Computed values

We ran r²SCAN on CW₂ in P3̄1m, no. 162 and found that its real part of the dielectric constant at a wavelength of 633 nm is 1.3 and its imaginary permittivity ε″ at 633 nm is 19.
When SrRh2Zn9 in I41/amd is calculated with r²SCAN, the real part of the dielectric constant at a wavelength of 633 nm is -7.8 and the imaginary permittivity ε″ at 633 nm is 16.
When Ga₃Pt₅ in Pbam, no. 55 is calculated with r²SCAN, the real part of the dielectric constant at a wavelength of 633 nm is -5.3 and the imaginary permittivity ε″ at 633 nm is 26.
We ran r²SCAN on Na₂PPd in Cmcm, no. 63 and found that its real part of the dielectric constant at a wavelength of 633 nm is 2.7 and its imaginary permittivity ε″ at 633 nm is 5.3.
We ran r²SCAN on PdSe in R3m and found that its real part of the dielectric constant at a wavelength of 633 nm is -5.5 and its imaginary permittivity ε″ at 633 nm is 18.
When AsMoTi in P6̄2m, no. 189 is calculated with r²SCAN, the real part of the dielectric constant at a wavelength of 633 nm is 7.8 and the imaginary permittivity ε″ at 633 nm is 37.
When CuGe₄Ir₃La₂ in P4̄m2, no. 115 is calculated with r²SCAN, the real part of the dielectric constant at a wavelength of 633 nm is -4.1 and the imaginary permittivity ε″ at 633 nm is 12.
When ordered Hf₁.₅Ti₀.₅N in Amm2, no. 38 is calculated with r²SCAN, the real part of the dielectric constant at a wavelength of 633 nm is 4.6 and the imaginary permittivity ε″ at 633 nm is 14.
When As₂Pd₆Si in P6̄2m, no. 189 is calculated with r²SCAN, the real part of the dielectric constant at a wavelength of 633 nm is 3.3 and the imaginary permittivity ε″ at 633 nm is 25.
When Ca2Ag3InGe4 in P-4m2 is calculated with r²SCAN, the real part of the dielectric constant at a wavelength of 633 nm is 1.5 and the imaginary permittivity ε″ at 633 nm is 17.
We ran r²SCAN on Mo₂NbW in Immm, no. 71 and found that its real part of the dielectric constant at a wavelength of 633 nm is -2.0 and its imaginary permittivity ε″ at 633 nm is 28.
We ran r²SCAN on BHfRu₃ in Pm3̄m, no. 221 and found that its real part of the dielectric constant at a wavelength of 633 nm is 15 and its imaginary permittivity ε″ at 633 nm is 12.